{"compound": "Cu3AsS4", "space_group": "I-42m", "lab value": "Cu3AsS4 (phase not stated): Young's modulus = 132 GPa (298 K), shear modulus = 47.5 GPa (298 K, ultrasound)", "method": "HSE06 hybrid DFT", "Young's modulus of elasticity [GPa]": 87.8, "shear modulus [GPa]": 34, "bulk modulus B [GPa]": 74}